First-principles data

Within r2SCAN + SOC, monoclinic Cu₃AsSeS₃ in Cm, no. 8 (remark: The undoped crystal's own electrons and holes change the coefficient by 10 μV/K or more up to 10²⁰ per cm³ at 300 K, up to 10²¹ at 600 K and up to 10²¹ at 900 K, and the second set's often at heavier doping and lower temperature too. Those values hang on the overlap, and on giving electrons and holes the same relaxation time. r2SCAN can close a real gap. HSE06 gives these bands a gap of 0.39 eV) is found to have an undoped Seebeck coefficient at room temperature in the density-of-states scattering model of -31 μV K⁻¹, an undoped Seebeck coefficient at 600 K in the density-of-states scattering model of -22 μV K⁻¹ and an undoped Seebeck coefficient at 900 K in the density-of-states scattering model of -11 μV K⁻¹.
Within HSE06 + SOC, InSbSe3 in Cmc21 is found to have an undoped Seebeck coefficient at room temperature in the density-of-states scattering model of -617 μV K⁻¹, an undoped Seebeck coefficient at 600 K in the density-of-states scattering model of -353 μV K⁻¹ and an undoped Seebeck coefficient at 900 K in the density-of-states scattering model of -264 μV K⁻¹.
hexagonal MoTe₂ (molybdenum telluride) in P6̄m2, no. 187 was studied in HSE06 + SOC, where its undoped Seebeck coefficient at 600 K in the density-of-states scattering model equals 353 μV K⁻¹ and its undoped Seebeck coefficient at 900 K in the density-of-states scattering model equals 189 μV K⁻¹.
Within r2SCAN + SOC, tetragonal CaLa₂Ta₂N₆ (calcium lanthanum tantalum nitride) in I4/mmm, no. 139 (remark: The undoped crystal's own electrons and holes change the coefficient by 10 μV/K or more up to 10¹⁸ per cm³ at 300 K, up to 10¹⁹ at 600 K and up to 10²⁰ at 900 K, and the second set's often at heavier doping and lower temperature too. Those values, of which some even have their sign reversed, hang on the gap, and on giving electrons and holes the same relaxation time. r2SCAN usually makes a gap too narrow. HSE06 gives these bands a gap of 0.78 eV) is found to have an undoped Seebeck coefficient at room temperature in the density-of-states scattering model of -480 μV K⁻¹, an undoped Seebeck coefficient at 600 K in the density-of-states scattering model of -256 μV K⁻¹ and an undoped Seebeck coefficient at 900 K in the density-of-states scattering model of -173 μV K⁻¹.
BaAu2GeTe4 in I222 was studied in r2SCAN + SOC (remark: The undoped crystal's own electrons and holes change the coefficient by 10 μV/K or more up to 10¹⁹ per cm³ at 300 K, up to 10²⁰ at 600 K and up to 10²⁰ at 900 K, and the second set's often at heavier doping and lower temperature too. Those values hang on the overlap, and on giving electrons and holes the same relaxation time. r2SCAN can close a real gap. HSE06 gives these bands a gap of 0.11 eV), where its undoped Seebeck coefficient at room temperature in the density-of-states scattering model equals -14 μV K⁻¹, its undoped Seebeck coefficient at 600 K in the density-of-states scattering model equals -25 μV K⁻¹ and its undoped Seebeck coefficient at 900 K in the density-of-states scattering model equals -22 μV K⁻¹.
Within r2SCAN + SOC, tetragonal Ag₂GaAlSe₄ (silver gallium aluminum selenide) in I4̄, no. 82 is found to have an undoped Seebeck coefficient at 900 K in the density-of-states scattering model of -704 μV K⁻¹.
Within r2SCAN + SOC, L10 NiZn (remark: The undoped crystal's own electrons and holes change the coefficient by 10 μV/K or more up to 10²¹ per cm³ at 300 K, up to 10²¹ at 600 K and up to 10²¹ at 900 K, and the second set's often at heavier doping and lower temperature too. Those values, of which some even have their sign reversed, hang on the overlap, and on giving electrons and holes the same relaxation time) is found to have an undoped Seebeck coefficient at room temperature in the density-of-states scattering model of -4 μV K⁻¹, an undoped Seebeck coefficient at 600 K in the density-of-states scattering model of -9 μV K⁻¹ and an undoped Seebeck coefficient at 900 K in the density-of-states scattering model of -13 μV K⁻¹.
Within HSE06 hybrid DFT, tetragonal TbIrSi₃ (terbium iridium silicide) in I4mm, no. 107 is found to have an undoped Seebeck coefficient at room temperature in the density-of-states scattering model of 6 μV K⁻¹, an undoped Seebeck coefficient at 600 K in the density-of-states scattering model of 11 μV K⁻¹ and an undoped Seebeck coefficient at 900 K in the density-of-states scattering model of 14 μV K⁻¹.
tetragonal Tb₂O₂Te in I4/mmm, no. 139 was studied in r2SCAN + SOC, where its undoped Seebeck coefficient at 900 K in the density-of-states scattering model equals 369 μV K⁻¹.
In2AlSb3 in I-4m2 was studied in r2SCAN + SOC (remark: The undoped crystal's own electrons and holes change the coefficient by 10 μV/K or more up to 10¹⁹ per cm³ at 900 K, and the second set's often at heavier doping and lower temperature too. Those values hang on the gap, and on giving electrons and holes the same relaxation time. r2SCAN usually makes a gap too narrow. HSE06 gives these bands a gap of 0.70 eV), where its undoped Seebeck coefficient at room temperature in the density-of-states scattering model equals -823 μV K⁻¹, its undoped Seebeck coefficient at 600 K in the density-of-states scattering model equals -414 μV K⁻¹ and its undoped Seebeck coefficient at 900 K in the density-of-states scattering model equals -283 μV K⁻¹.
Within r2SCAN + SOC, hexagonal La₃CuSiSe₇ in P6₃, no. 173 is found to have an undoped Seebeck coefficient at 900 K in the density-of-states scattering model of -698 μV K⁻¹.
cubic Ca₆Ge₂NF in Fm3̄m, no. 225 was studied in r2SCAN + SOC (remark: The undoped crystal's own electrons and holes change the coefficient by 10 μV/K or more up to 10¹⁸ per cm³ at 600 K and up to 10¹⁹ at 900 K, and the second set's often at heavier doping and lower temperature too. Those values hang on the gap, and on giving electrons and holes the same relaxation time. r2SCAN usually makes a gap too narrow. HSE06 gives these bands a gap of 0.66 eV), where its undoped Seebeck coefficient at room temperature in the density-of-states scattering model equals 64 μV K⁻¹, its undoped Seebeck coefficient at 600 K in the density-of-states scattering model equals 25 μV K⁻¹ and its undoped Seebeck coefficient at 900 K in the density-of-states scattering model equals 10 μV K⁻¹.
monoclinic Ba₂SiTe₄ in P2₁/m, no. 11 was studied in r2SCAN + SOC, where its undoped Seebeck coefficient at 600 K in the density-of-states scattering model equals 586 μV K⁻¹ and its undoped Seebeck coefficient at 900 K in the density-of-states scattering model equals 329 μV K⁻¹.
trigonal Ba₃Bi₂MgO₉ (barium bismuth magnesium oxide) in P3̄m1, no. 164 was studied in r2SCAN + SOC (remark: The undoped crystal's own electrons and holes change the coefficient by 10 μV/K or more up to 10²¹ per cm³ at 300 K, up to 10²¹ at 600 K and up to 10²¹ at 900 K, and the second set's often at heavier doping and lower temperature too. Those values, of which some even have their sign reversed, hang on the overlap, and on giving electrons and holes the same relaxation time. r2SCAN can close a real gap. HSE06 gives these bands a gap of 0.74 eV), where its undoped Seebeck coefficient at room temperature in the density-of-states scattering model equals -39 μV K⁻¹, its undoped Seebeck coefficient at 600 K in the density-of-states scattering model equals -37 μV K⁻¹ and its undoped Seebeck coefficient at 900 K in the density-of-states scattering model equals -37 μV K⁻¹.
Within r2SCAN + SOC, orthorhombic Ag₂HgGeTe₂Se₂ in Fmm2, no. 42 (remark: The undoped crystal's own electrons and holes change the coefficient by 10 μV/K or more up to 10¹⁹ per cm³ at 300 K, up to 10²⁰ at 600 K and up to 10²⁰ at 900 K, and the second set's often at heavier doping and lower temperature too. Those values, of which some even have their sign reversed, hang on the overlap, and on giving electrons and holes the same relaxation time. r2SCAN can close a real gap. HSE06 gives these bands a gap of 0.20 eV) is found to have an undoped Seebeck coefficient at room temperature in the density-of-states scattering model of -66 μV K⁻¹, an undoped Seebeck coefficient at 600 K in the density-of-states scattering model of -86 μV K⁻¹ and an undoped Seebeck coefficient at 900 K in the density-of-states scattering model of -81 μV K⁻¹.
NaCl-type DySb was studied in HSE06 hybrid DFT, where its undoped Seebeck coefficient at room temperature in the density-of-states scattering model equals -1 μV K⁻¹, its undoped Seebeck coefficient at 600 K in the density-of-states scattering model equals -3 μV K⁻¹ and its undoped Seebeck coefficient at 900 K in the density-of-states scattering model equals -4 μV K⁻¹.